According to r2SCAN meta-GGA, triclinic Cr2Ni5Ir2 in P-1, No. 2 has a N(EF) including spin-orbit coupling of 1.01 per eV per atom and a cohesive energy per atom with spin-orbit coupling (SOC) of 4.76 eV per atom.
According to r2SCAN meta-GGA, La2NiNpS5 in Cmc21 has a N(EF) including spin-orbit coupling of 0.37 per eV per atom.
At the r2SCAN meta-GGA level, cubic MgPdAuSn in F-43m, No. 216 shows a N(EF) including spin-orbit coupling of 0.26 per eV per atom.
According to r2SCAN+rVV10, monoclinic KCuSnTe3 in P21/m, No. 11 has a N(EF) including spin-orbit coupling of 0.12 per eV per atom.
At the r2SCAN meta-GGA level, monoclinic Pd2Pt12B5 in C2/m, No. 12 shows a N(EF) including spin-orbit coupling of 0.52 per eV per atom.
At the r2SCAN meta-GGA level, tetragonal La2Rh3IrP4 in P-4m2, No. 115 shows a N(EF) including spin-orbit coupling of 0.48 per eV per atom and a cohesive energy per atom with spin-orbit coupling (SOC) of 5.54 eV per atom.
According to r2SCAN meta-GGA, tetragonal La2CoIr3As4 in P-4m2, No. 115 has a N(EF) including spin-orbit coupling of 0.44 per eV per atom.
At the r2SCAN meta-GGA level, cubic Zr2IrCu in Fm-3m, No. 225 shows a N(EF) including spin-orbit coupling of 0.82 per eV per atom and a cohesive energy per atom with spin-orbit coupling (SOC) of 5.92 eV per atom.
According to r2SCAN+rVV10, MnTe5 in Cmmm has a N(EF) including spin-orbit coupling of 0.29 per eV per atom.
According to r2SCAN meta-GGA, tetragonal YNbSn in P4/nmm, No. 129 has a N(EF) including spin-orbit coupling of 0.40 per eV per atom.
According to r2SCAN meta-GGA, tetragonal WPt9In2 in P4/mmm, No. 123 has a N(EF) including spin-orbit coupling of 0.41 per eV per atom.
At the r2SCAN+rVV10 level, rhombohedral LaAuS in R-3m, No. 166 shows a N(EF) including spin-orbit coupling of 0.34 per eV per atom.
According to r2SCAN meta-GGA, tetragonal PdPt9Cu2 in P4/mmm, No. 123 has a N(EF) including spin-orbit coupling of 1.00 per eV per atom.
At the r2SCAN meta-GGA level, cubic Ho4Ir7Ge6 in Im-3m, No. 229 shows a N(EF) including spin-orbit coupling of 0.33 per eV per atom.
At the r2SCAN meta-GGA level, orthorhombic Ta2CuSi in Amm2, No. 38 shows a N(EF) including spin-orbit coupling of 0.40 per eV per atom and a cohesive energy per atom with spin-orbit coupling (SOC) of 6.26 eV per atom.
At the r2SCAN+rVV10 level, monoclinic In2AlSnSe6 in C2/c, No. 15 shows a N(EF) including spin-orbit coupling of 0.17 per eV per atom.
According to r2SCAN meta-GGA, LaNi4Sb2 in P42/mnm has a N(EF) including spin-orbit coupling of 0.81 per eV per atom.
At the r2SCAN meta-GGA level, tetragonal Fe2RuIr9 in P4/mmm, No. 123 shows a N(EF) including spin-orbit coupling of 0.81 per eV per atom and a cohesive energy per atom with spin-orbit coupling (SOC) of 6.15 eV per atom.
At the r2SCAN meta-GGA level, Cu2AuSnSe4 in I-42m shows a N(EF) including spin-orbit coupling of 0.51 per eV per atom.
According to r2SCAN+rVV10, hexagonal Ba2Sr3Sb3 in P63/mcm, No. 193 has a N(EF) including spin-orbit coupling of 0.12 per eV per atom.
At the r2SCAN+rVV10 level, monoclinic Y6Bi2Sb3Te in C2/m, No. 12 shows a N(EF) including spin-orbit coupling of 0.21 per eV per atom.
At the r2SCAN meta-GGA level, monoclinic Ti8SnBi2 in C2/m, No. 12 shows a N(EF) including spin-orbit coupling of 0.56 per eV per atom.
At the r2SCAN meta-GGA level, monoclinic SrAgSn4 in P21/m, No. 11 shows a N(EF) including spin-orbit coupling of 0.40 per eV per atom.
According to r2SCAN+U+rVV10, rhombohedral Tl2MoI6 in R-3, No. 148 has a N(EF) including spin-orbit coupling of 0.69 per eV per atom.